Computed values

BaLaZn4 (space group P6/mmm)
functional: HSE12s
lowest zone-centre optic mode frequency (negative when imaginary): 41.00 cm^-1

rhombohedral La-Y-Bi compound LaYBi2 (space group R-3m)
functional: r2SCAN+rVV10
shear modulus μ: 33.0 GPa
E: 82.9 GPa
Poisson ratio (ν): 0.26
density: 7.96 g/cm³
hydrostatic bulk modulus: 56.5 GPa
universal elastic anisotropy index: 1.4

rhombohedral thallium samarium sulfide (TlSmS2) (space group R-3m)
functional: r2SCAN+rVV10
density of states effective mass for electrons: 3.3 m_e
effective density of states in the conduction band at 300 K: 1.5e+20 per cm³
spacing of the two lowest CBs: 0.16 eV
effective mass of holes: 0.36 m_e
density of states effective mass of holes: 0.38 m_e
effective density of states in the valence band at 300 K: 5.8e+18 per cm³

tetragonal ordered PtS0.5Se0.5 (space group P-4m2), uniaxial [110] strain of -3%
functional: SG4
computed bandgap: 0.2 eV